Calculated properties

Compound; Space group; Theory; Result
Al1 Cr1 N2 Ti4; P-6m2; DFT (PBEsol); "unit-cell volume (Z = 1) 100.0 Å³; volume per atom 12.51 Å³"
Ga2 Pd9 Te1; P4/mmm; DFT (r2SCAN); unit cell volume (12 atoms) 183.6 Å³
Pt1 Se2 Te2 Ti1; P3m1; rev-vdW-DF2; "unit-cell volume 144.8 Å³; number of formula units Z 1"
Ag1 In1 Sc2; Pmmm; MACE-MPA-0 (machine-learned potential); "unit cell volume 85.86 Å³; number of atoms in the cell 4"
Ge2 Ta1; Fddd; r2SCAN+SOC; "conventional cell volume 388.6 Å³; number of formula units Z 8; volume per atom 16.19 Å³"
Al12 Fe1 Mn1; Amm2; DFT (r2SCAN); "unit cell volume 416.1 Å³; number of atoms in the cell 28"
Cd1 P4 Zn1; P4₁; DFT (r2SCAN); cell volume (24 atoms) 513.4 Å³
La1 Mg6 Sc1; P4/mmm; BLYP; unit cell volume (Z = 1) 200.7 Å³
Hf3 Rh2 Zr1; P4/mmm; rev-vdW-DF2; "unit cell volume 112.2 Å³; number of formula units Z 1"
Mn4 Nb1 Ti1; F-43m; DFT (PBEsol); conventional cell volume (24 atoms) 300.0 Å³
Ge2 Hg3 Mg1 Se8; C2; PET-OMAD-S+D3(BJ) (machine-learned potential); "cell volume (28 atoms) 684.1 Å³; volume per atom 24.43 Å³"
Cd2 Hg1 Mg1 Te4; I-42m; r2SCAN+rVV10; "cell volume 549.0 Å³; number of formula units Z 2"
AgZnGe; F-43m; DFT (PBEsol); "unit cell volume (Z = 4) 221.6 Å³; volume per atom 18.47 Å³"
Al1 Fe2 Nd1; Pmma; DFT (r2SCAN); "cell volume V (8 atoms) 147.0 Å³; volume per atom 18.38 Å³"
W2Ge; P21/m; DFT (r2SCAN); "volume of the unit cell 1328 Å³; number of formula units Z 24; volume per atom 18.44 Å³"
C2 Mg1; P4₂/mnm; DFT (r2SCAN); "unit cell volume 76.44 Å³; number of atoms in the cell 6"